{"compound": "VNaKSe3", "space_group": "C2/c, no. 15", "method": "r²SCAN+rVV10", "average volume per atom [Å3/atom]": 26.9}
{"compound": "Bi3SbSe6", "space_group": "R3m", "method": "GFN1-xTB (tight binding)", "average volume per atom [Å3/atom]": 25.6}
{"compound": "Ag4GeTe3", "space_group": "Cc, no. 9", "method": "r²SCAN+rVV10", "elastic tensor component C44 [GPa]": 15.0, "elastic tensor component C55 [GPa]": 9.5, "elastic tensor component C66 [GPa]": 15.1, "elastic tensor component C15 [GPa]": 4.7, "elastic tensor component C25 [GPa]": 3.4, "elastic tensor component C35 [GPa]": -0.7}
{"compound": "Bi2CN2O2", "space_group": "P63/mmc, no. 194", "method": "SCAN", "average volume per atom [Å3/atom]": 15.6}
{"compound": "AlCd2AgO4", "space_group": "I-42m, no. 121", "method": "r2SCAN meta-GGA", "percentage change in lattice constant a for a volume change of 1%": 0.06, "per cent change in c-axis length for a unit-cell volume change of 1 per cent": 0.87}
{"compound": "zinc-blende BeS", "space_group": "F-43m", "system": "-2% uniaxial strain along [110]", "method": "PET-OMat-S+D3(BJ) (machine-learned potential)", "strain-induced change in total energy [meV/atom]": 3.203, "longitudinal stress in uniaxial tension (+) or compression (−) [GPa]": -3.688}
{"compound": "TiGa2MgO6", "space_group": "R3, no. 146", "system": "p-type conduction", "method": "r²SCAN + SOC", "300 K Seebeck coefficient when doped to 1e+18 carriers per cubic centimeter [μV K⁻¹]": 733, "300 K Seebeck coefficient when doped to 1e+19 carriers per cubic centimeter [μV K⁻¹]": 535, "300 K Seebeck coefficient when doped to 1e+20 carriers per cubic centimeter [μV K⁻¹]": 345, "300 K Seebeck coefficient when doped to 1e+21 carriers per cubic centimeter [μV K⁻¹]": 190}
{"compound": "GaNi4Sc2Si3", "space_group": "P-4m2, no. 115", "method": "r2SCAN meta-GGA", "ε″ (interband, 0.5 eV)": 61, "ε″ (interband, 0.75 eV)": 40, "ε″ (interband, 1 eV)": 29, "ε″ (interband, 1.25 eV)": 17, "ε″ (interband, 1.5 eV)": 12, "ε″ (interband, 2 eV)": 10}
{"compound": "AgAlSeS", "space_group": "Cc", "system": "Se vacancy", "method": "r²SCAN with HSE06 band edges", "zero-phonon line (ZPL) for hole capture at q = -1 [eV]": 2.20, "lattice relaxation energy for hole capture by the -1 charge state [eV]": 0.33, "mean phonon energy Eph for capture of a hole by the -1 charge state [meV]": 28, "lower bound on the electron–phonon coupling strength (Huang–Rhys S) for hole capture at defect charge -1": 11.8, "ΔEb (classical, nonradiative hole capture, q = -1) [eV]": 2.66, "luminescence peak if a centre of charge -1 captures a hole radiatively [eV]": 1.87}
{"compound": "LiSr2B5O10", "space_group": "P21/m", "method": "r²SCAN shifted to the HSE06 gap", "index of refraction at 589 nm for light polarized 31° from the c-axis": 1.62, "refractive index at 589 nm for light polarized along b": 1.64, "589 nm refractive index along an indicatrix axis inclined at 44° to a": 1.66}
{"compound": "Ga7As5Sb2", "space_group": "I-4m2, no. 119", "system": "in the unit cell of Al7As5Sb2", "method": "r2SCAN meta-GGA", "avg. NN distance rNN [Å]": 2.504, "mean distance d_avg of the 4 nearest atoms from the Ga site [Å]": 2.522}
{"compound": "Bi3Tm5", "space_group": "Pnma, no. 62", "method": "r²SCAN+rVV10", "interstitial electron count per f.u.": 0.13}